Crystal, Symmetry, System, experiment, Functional, Result
MnFe2SiN4, C2, -, -, DFT (r2SCAN), calculated band gap Eg 0.73 eV
Ca2YN2, P-3m1, -, -, "PBEsol, harmonic", "PBEsol frequency of the lowest zone-center optical mode (imaginary given as negative) 127 cm-1; highest Γ-point phonon frequency without LO-TO splitting (PBEsol) 533 cm-1; PBEsol frequency of the softest cell-doubling mode (negative values denote imaginary modes) 14 cm-1; largest imaginary phonon frequency from PBEsol (shown as negative, 0 if none) 0 cm-1; highest phonon frequency calculated with PBEsol 533 cm-1; centroid of the PBEsol phonon density of states 263 cm-1"
TiFe, Pm-3m, on the lattice of TiRe, "unstrained TiFe (CsCl type, Pm-3m): band gap = 0 eV (a metal, no gap)", DFT (LDA), calculated band gap Eg 0.00 eV
SrMg2Ag, Cmcm, -, -, "PET-OMat, on slabs that it relaxed and DFT didn't", "average surface energy of the equilibrium crystal shape from slabs relaxed only with a machine-learning potential 0.55 J/m^2; Wulff area fraction of the predominant crystal form, from slabs optimized solely with a machine-learned interatomic potential 29 %; flatness of the equilibrium crystal shape from slabs relaxed only with a machine-learned interatomic potential 1.2; elongation of the equilibrium crystal shape from slabs relaxed only with a machine-learning interatomic potential 1.02; sphericity of the equilibrium crystal shape (MLIP-only slab relaxation) 0.95"
AgNi2Sn, Fm-3m, -, -, vdW-DF-cx, calculated band gap Eg 0.00 eV
ThZr2GeO8, I-42m, -, -, r2SCAN with independent particles and HSE06's gap, Abbe no. 43.0
CsCuCdSe2, I-4m2, -, -, r2SCAN+rVV10, enthalpy of formation -0.81 eV atom⁻¹
calcite LuBO3, R-3c, -, LuBO3 (phase not stated): density = 6.9 g/cm³, hybrid DFT (HSE06), calculated minimum direct band gap 7.28 eV; density 6.83 g/cm³; signed distance to the hull of all other phases (positive above) 18 meV atom⁻¹